Calculated properties

According to PBEsol, Pd4Zn2AgSn in P4/mmm has a unit-cell volume (8 atoms) of 121.4 Å³. At the PBEsol level, Pt2NiCu3 in Cm, No. 8 shows a unit-cell volume (Z = 2) of 150.2 Å³. At the PET-OMAD-S (machine-learned potential) level, NaCl-type hafnium carbide shows a unit-cell volume (8 atoms) of 97.99 Å³. According to PBEsol, ScMn2Sb2 in P-3m1, No. 164 has a unit-cell volume (Z = 1) of 105.3 Å³ and a volume per atom of 21.06 Å³. At the r²SCAN+rVV10 level, RuGe2 in Pnnm, No. 58 shows a unit-cell volume of 98.98 Å³ and a number of formula units Z of 2. At the PET-OMat-S (machine-learned potential) level, HfO2 in P42/nmc shows a unit-cell volume of 67.50 Å³ and a number of atoms in the cell of 6. At the PBEsol level, NiSnF6 in R-3 shows a unit-cell volume (hexagonal axes) of 313.0 Å³, a number of formula units Z of 3 and a volume per atom of 13.04 Å³. According to r2SCAN, Hf3ReOs2N in Fd-3m has a unit-cell volume of 1754 Å³, a number of formula units Z of 16 and a volume per atom of 15.66 Å³. At the r²SCAN+rVV10 level, Ba3SrSb2 in Immm, No. 71 shows a unit-cell volume of 500.3 Å³, a number of formula units Z of 2 and a volume per atom of 41.69 Å³. According to MACE-MPA-0 (machine-learned potential), layered perovskite NaLaTiO4 has a unit-cell volume (Z = 2) of 189.6 Å³. At the PET-OMat-S (machine-learned potential) level, Mn3Pt in P63/mmc shows a unit-cell volume of 97.06 Å³ and a number of formula units Z of 2. According to r2SCAN, K2HSBr in P21/m has a unit-cell volume of 283.6 Å³ and a number of formula units Z of 2. At the PBEsol level, SrCa2Al in P4/mmm shows a unit-cell volume (4 atoms) of 140.3 Å³ and a volume per atom of 35.09 Å³. At the LAK level, ordered Ga0.5Al0.5S in I4/mcm, No. 140 shows a unit-cell volume (16 atoms) of 363.8 Å³ and a volume per atom of 22.74 Å³. At the HSE06 level, Zn2OCl2 in Fddd, No. 70 shows a unit-cell volume (40 atoms) of 698.5 Å³ and a volume per atom of 17.46 Å³. At the PBE level, Cs2CdGe3Se8 in P212121, No. 19 shows a unit-cell volume of 1979 Å³ and a number of atoms in the cell of 56. At the PBEsol level, HfRuTi2N2 in Pm, No. 6 shows a unit-cell volume of 73.97 Å³ and a number of atoms in the cell of 6. At the AM05 level, PbHg3Te4 in P-43m, No. 215 shows a unit-cell volume of 304.9 Å³ and a number of atoms in the cell of 8. At the PET-OMat-S (machine-learned potential) level, In5NAs4 in Imm2, No. 44 shows a unit-cell volume of 527.0 Å³, a number of atoms in the cell of 20 and a volume per atom of 26.35 Å³. According to r²SCAN+rVV10, AuTaWTe5 in P2/m has a unit-cell volume (Z = 10) of 2130 Å³. According to r2SCAN, delta′-NbN in P63/mmc has a unit-cell volume of 43.35 Å³ and a number of formula units Z of 2. According to LDA, Nb2MoAu in Fm-3m has a unit-cell volume of 266.8 Å³ and a number of formula units Z of 4. At the r²SCAN+rVV10 level, SrPb2Sn3Te6 in C2/m, No. 12 shows a unit-cell volume of 806.2 Å³ and a number of atoms in the cell of 24. At the r2SCAN level, ThHf24Si7O64 in P-42m, No. 111 shows a unit-cell volume (Z = 1) of 1030 Å³. According to PBEsol, Zn6STe5 in P1 has a unit-cell volume of 315.6 Å³ and a number of formula units Z of 1. At the r²SCAN+rVV10 level, RuMo2Se4 in P-1, No. 2 shows a unit-cell volume of 296.9 Å³ and a number of formula units Z of 2. At the LDA level, Rh2CuAl in Fm-3m shows a unit-cell volume (Z = 4) of 201.2 Å³. At the r2SCAN level, RhC6N6H3 in P-31m, No. 162 shows a unit-cell volume (Z = 1) of 217.9 Å³ and a volume per atom of 13.62 Å³. According to r²SCAN+rVV10, NiTi in Pnma, No. 62 has a unit-cell volume (Z = 4) of 105.8 Å³. At the PBEsol level, Sr3Cr2O8 in R-3m, No. 166 shows a unit-cell volume (hexagonal axes, Z = 3) of 528.5 Å³. At the PET-MAD-S 1.6 (machine-learned potential) level, vacancy-ordered double perovskite rubidium hexachlorozirconate shows a unit-cell volume of 1068 Å³, a number of formula units Z of 4 and a volume per atom of 29.67 Å³. At the r²SCAN+rVV10 level, BaAg2C2O6 in P-3, No. 147 shows a unit-cell volume (11 atoms) of 164.5 Å³.